First-principles data

According to the Wannier-Mott model (on r2SCAN's masses and permittivity), Tl₂MgSnSe₄ (No. 121) has a Wannier-Mott exciton binding energy of 0.046 eV and an exciton Bohr radius (Wannier-Mott model) of 19.7 Å.